## Ba2Nb4O7 (I4/mmm)
r²SCAN results
bulk modulus: 86 GPa

## BaC2O4·2H2O (P21/c), neutral O vacancy, site 4e at 0.35 0.25 0.85, O-rich
r²SCAN+rVV10 results
ΔE_f without atomic relaxation: 6.55 eV
change in total magnetic moment: 0.0 μB

## Sr2Pd6InSb (C2/m)
r²SCAN results
palladium 4d occupation number per atom: 9.5
palladium 4d band centre (filled states only, Fermi level at zero): -2.69 eV
indium 5s occupation number per atom: 1.3
indium 5s band centre (filled states only, Fermi level at zero): -6.00 eV
indium 5p occupation number per atom: 2.3
indium 5p band centre (filled states only, Fermi level at zero): -2.43 eV

## LiNiVO4 (#91), (210) facet
r²SCAN+U results
specific surface energy: 1.07 J/m2

## Ca2NCl (#166), hole transport
r²SCAN + spin-orbit coupling results
remark: The holes are so heavy that they may hop rather than move in bands, which the calculation assumes
Seebeck coefficient (1e+18 cm⁻³ doping, 600 K): 896 uV/K
Seebeck coefficient (1e+19 cm⁻³ doping, 600 K): 698 uV/K
Seebeck coefficient (1e+20 cm⁻³ doping, 600 K): 500 uV/K
Seebeck coefficient (1e+21 cm⁻³ doping, 600 K): 301 uV/K

## Ba3Au2In3 (Cmcm)
r²SCAN results
unscreened Drude plasma energy: 2.84 eV
lowest unscreened intraband plasma energy over electric-field directions: 2.49 eV
lowest plasmon energy: 9.37 eV
−Re(ε)/Im(ε) at a wavelength of 633 nm: 0.02
percentage of solar radiation absorbed by an opaque slab: 46 %
luminous transmittance of a 10 nm thick film: 36 %

## CrVO4-type TlPO4
PET-OMAD-S (machine-learned potential) results
G_Hill: 31.27 GPa
Hill Young's modulus E_H: 81.46 GPa
Poisson's ratio (Hill): 0.303
aggregate compressional wave velocity V_P: 4.203 km s⁻¹
transverse elastic wave velocity in the polycrystal: 2.236 km s⁻¹
Debye temperature Θ_D from the average sound velocity: 314.4 K

## orthorhombic MgSiN2(100)/trigonal ZrS2(0001) heterojunction
r²SCAN+rVV10 with HSE06 band edges results
valence band discontinuity ΔE_v (positive if higher in MgSiN2): -0.244 eV
conduction band discontinuity ΔE_c (positive if higher in MgSiN2): 3.67 eV

## Ca2TaN3 (#36), (110) facet, top layer N, then CaTaN
r²SCAN results
specific surface energy: 1.84 J/m2

## AgAlSe2 (#115)
MS2 results
remark: doubtful: it includes the strain energy of another functional's geometry
ΔE relative to I-42d: 35.55 meV/atom

## pyrite-type RuSe2(100)/rhombohedral CuAlO2(01-12) heterojunction
r²SCAN+rVV10 with HSE06 band edges results
valence band discontinuity ΔE_v (positive if higher in RuSe2): -0.07 eV
conduction band discontinuity ΔE_c (positive if higher in RuSe2): -2.34 eV

## orthorhombic YF3 (#62), temperature: 300
HSE results
lattice thermal conductivity along the most conductive direction at room temperature from the Boltzmann transport equation with HSE06: 4.94 W/m·K
average isotopically pure lattice thermal conductivity at room temperature (BTE, HSE06): 4.02 W/m·K
4-phonon scattering normalised by total scattering for heat-transporting modes at room temperature (phonon Boltzmann equation, HSE06 hybrid DFT): 6.9 %
Λ at κ_cum/κ_L = 0.5 (HSE06 phonon BTE, 300 K): 13.4 nm
lattice thermal conductivity κ_a at room temperature (Boltzmann transport, HSE06 hybrid functional): 4.94 W/m·K
lattice contribution to the thermal conductivity along b at room temperature (Boltzmann transport, HSE06 hybrid functional): 4.25 W/m·K